Task: estimate the r²SCAN+U result for Ba$_{2}$Cu$_{2}$RhF$_{12}$ [P$\bar{1}$, #2].
Answer: net magnetic moment μ 0.00 μ_B/atom

Q: What does r²SCAN+U give for MnFe3O5 [Cmcm]?
A: The net magnetic moment μ is 0.00 μ_B/atom.

Q: What does r2SCAN meta-GGA give for ZrTi$_{2}$In$_{4}$ [I4/mmm, #139]?
A: The net magnetic moment μ is 0.20 μ_B/atom.

Task: estimate the r2SCAN meta-GGA result for K$_{5}$AgI$_{4}$ [I4/m, #87].
Answer: net magnetic moment μ 0.00 μ_B/atom

Task: estimate the r²SCAN+U result for BiMnVO$_{5}$ [P$\bar{1}$, #2].
Answer: net magnetic moment μ 0.00 μ_B/atom

Task: estimate the r2SCAN meta-GGA result for Y$_{5}$Sc$_{4}$Pt$_{4}$ [I4/m, #87].
Answer: net magnetic moment μ 0.08 μ_B/atom

Q: What does r2SCAN meta-GGA give for CrMnAs [P-62m]?
A: The net magnetic moment μ is 0.02 μ_B/atom.

Task: estimate the r²SCAN+U result for VB4O7 [Cmcm].
Answer: net magnetic moment μ 0.00 μ_B/atom

Task: estimate the r2SCAN meta-GGA result for CrMoO$_{3}$ [R3c, #161].
Answer: net magnetic moment μ 0.00 μ_B/atom

Task: estimate the r2SCAN meta-GGA result for W$_{3}$Cr$_{2}$ [P4/mmm, #123].
Answer: net magnetic moment μ 0.04 μ_B/atom

Task: estimate the r2SCAN meta-GGA result for Li$_{4}$ZnNpO$_{6}$ [C2, #5].
Answer: net magnetic moment μ 0.08 μ_B/atom

Task: estimate the HSE06 hybrid DFT result for BaRhSO6 [P312] (+2.25% shear strain between [0001] and [11-20]).
Answer: net magnetic moment μ 0.11 μ_B/atom

Task: estimate the r2SCAN meta-GGA result for YMgIr [P$\bar{6}$2m, #189].
Answer: net magnetic moment μ 0.00 μ_B/atom

Q: What does r2SCAN meta-GGA give for Na4Mn3US8 [R-3m, rhombohedral]?
A: The net magnetic moment μ is 0.00 μ_B/atom.

Q: What does r2SCAN meta-GGA give for Ba2Cu2PuS5 [C2/m]?
A: The net magnetic moment μ is 0.00 μ_B/atom.

Q: What does HSE06 hybrid DFT give for Sc$_{2}$TiInO$_{6}$ [R3, #146] (at 6 GPa)?
A: The net magnetic moment μ is 0.10 μ_B/atom.